First-principles data

r²SCAN predicts that double perovskite Rb2AgSbCl6 has a cell volume (40 atoms) of 1195 Å³.